DFT (r2SCAN) gives Ag_Ni in Au6 Mg1 Ni1 in P4/mmm (1 in 4) an energy of substitution of -0.7 eV.
SOGGA11 predicts that In_Co in B20 CoSi (1 in 16) has an energy of substitution of 4.4 eV.
DFT (PBEsol) predicts that Ta_Y in Ir2 Si2 Y1 in Cmme (1 in 6) has an energy of substitution of 3.0 eV.
DFT (r2SCAN) predicts that Na substituting for K in Cs5KBi2 in P-6m2 (1 in 4) has an energy of substitution of 0.2 eV.
DFT (PBEsol) predicts that Pb_Si in Hf2 Si1 Zn1 in P-1 (1 in 8) has an energy of substitution of 2.4 eV.
DFT (PBEsol) gives vanadium replacing Nb (next to 2 Cu and 12 Nb) in Cu2 Nb3 in I4/mmm (1 in 15) an energy of substitution of 0.0 eV.
PET-MAD-S 1.6+D3(BJ) (machine-learned potential) predicts that Se_Sb (next to 4 Al) in Al3 Ga1 Sb4 in Amm2 (1 in 16) has an energy of substitution of -0.7 eV.
r2SCAN+rVV10 predicts that Al_Sn in Mg1 Pb1 S3 Sn1 in P3m1 (1 in 4) has an energy of substitution of -0.2 eV.
r2SCAN+D3(BJ)-ATM gives In_Ge (4-fold site) in Ge3 Ir4 Sc1 Sr2 in P-4m2 (1 in 12) an energy of substitution of -0.2 eV.
hybrid DFT (HSE06) gives Pb substituting for Mg in MgSc2Ni in P4/mmm (1 in 8) an energy of substitution of -1.2 eV.
r2SCAN+rVV10 gives I_Cl (next to 6 Cs) in Ag2 Br2 Cl3 Cs3 in Fmmm (1 in 9) an energy of substitution of 0.5 eV.
PET-OMat-S (machine-learned potential) predicts that Re substituting for Cr in C15 NbCr2 in Fd-3m (1 in 16) has an energy of substitution of -0.2 eV.